DFT results

Compound & Space group & System & experiment & Method & Remark & Calculated minimum direct energy gap [eV] \\
\hline
Al$_3$TeSe$_2$ & C2/m & - & - & LDA & - & 1.785 \\
LaInSe3 & R3m & - & - & HSEsol & - & 1.200 \\
B3 AlP & - & +1.5% shear strain between [110] and [001] & unstrained AlP (F-43m): smallest direct gap = 3.62 eV & LDA & - & 2.911 \\
YSc2AlN4 & R-3m & - & - & HSE06 & - & 2.353 \\
Mg3BN3 & P63/mmc & - & - & HSE06 & - & 2.595 \\
AuBa$_2$N & R3m & - & - & GW (G₀W₀@r2SCAN) & - & 1.306 \\
Zn$_4$MgSe$_3$Te$_2$ & Cm & -1% biaxial strain in the (001) plane & - & HSE12s & - & 2.323 \\
KP & P2$_1$2$_1$2$_1$ & (100) facet, 15.0 Å film & - & HSE06 & doubtful: the gap is so narrow that the bands may be crossed or inverted & 0.028 \\